First-principles data

r²SCAN run on orthorhombic SnMgBa [Pnma, orthorhombic], evaluated at temperature T = 600 K finished: median free path of the heat carriers = 13 nm, median group velocity of heat-carrying phonons = 2.0 km s⁻¹, median lifetime of the phonons responsible for heat conduction = 6.6 ps
r²SCAN run on monoclinic V2Eu3O8 [C2, monoclinic] finished: shortest V–O bond length = 1.71 Å, shortest Eu–O bond length = 2.37 Å
r²SCAN run on Ti8Pt7Al15 [Imm2] finished: mean Bader atomic volume of titanium = 11.6 Å^3, mean Bader atomic volume of platinum = 34.0 Å^3, mean Bader atomic volume of aluminum = 8.7 Å^3
HSE06+BSE run on tetragonal barium peroxide, applied [001]–[110] shear of +2.4% finished: binding energy of the lowest zero-momentum exciton = 0.908 eV, 589 nm refractive index with excitonic contributions included = 1.913; vs measured: unstrained BaO2 (I4/mmm): refractive index 1.775 (at 589 nm, middle principal value)
r²SCAN run on tetragonal Zn2CoMn [I4/mmm, tetragonal], at 3 GPa finished: magnetic moment per atom = 1.2 Bohr magnetons per atom
optB86b-vdW run on cubic AlPtTa [F-43m, cubic], neutral Pt_{Ta} center, 24 atoms per supercell, pure elements as reference (remark: doubtful: it includes the strain energy of another functional's geometry) finished: E_f = 2.3 eV
r2SCAN with spin–orbit coupling run on monoclinic CrF3 (chromium(III) fluoride) [C2/m, monoclinic] finished: magnetocrystalline anisotropy constant = 0.15 MJ/m³, E_MAE = 0.045 meV per magnetic atom, spin magnetization = 0.71 T
r²SCAN run on BaYZn4 [P6/mmm] finished: distance between nearest zinc atoms = 2.64 Å, shortest Y–Zn bond length = 3.01 Å, shortest Ba–Zn bond length = 3.64 Å
r2SCAN with spin–orbit coupling run on BiRhS [P213] finished: SOC-induced valence-band spin splitting = 250 meV, conduction-band spin splitting = 11 meV
r²SCAN run on rhombohedral TaZr3Sc3N8 [R-3m, rhombohedral] finished: optical transmission window width above the lowest-energy plasmon = 1.00 eV, width of the hyperbolic energy window = 0.00 eV, chroma C* = 26, CIELAB lightness = 43, a* (CIE 1976 L*a*b*) = -1, colour coordinate b* = -25
r2SCAN+D3(BJ) run on monoclinic Sb2SO6 [C2/c, monoclinic] (remark: doubtful) finished: hole conductivity effective mass (directional harmonic mean) = 1.180 m_0
PET-OMat-S (machine-learned potential) run on tetragonal IrLaP [I41md, tetragonal] finished: lowest Γ-point phonon frequency excluding acoustic modes (imaginary reported as negative) = 64.18 cm⁻¹